Computed values

## Ag3RhP2O8 (space group C2/m)
r²SCAN results
electron effective mass at 20° from c*: 0.51 m_0
electron effective mass along b: 0.61 m_0
electron effective mass along an axis tilted 19 degrees from [10−1]: 0.86 m_0

## Y3Te2Se (space group I4/mmm)
r2SCAN+rVV10 results
CIE L*: 66
colour parameter a*: 18
CIE 1976 b* coordinate: 35
chroma C*: 40

## YCuAl (space group P-62m)
r²SCAN results
ω_max: 307 cm^-1
phonon band centre: 170 cm^-1
Debye temperature θD from the average phonon frequency: 327 K
largest phonon DOS gap: 32 cm^-1
E_ZPE: 31.7 meV/atom
specific heat at constant volume at 298 K: 0.392 J/g·K

## F-43m InSb(110) on Pn-3m Ag2O(110)
r2SCAN+rVV10 results
work of separation W_sep: 1.29 J m-2
minimum interfacial distance: 2.10 angstrom
interface dipole potential step ΔV: 0.498 eV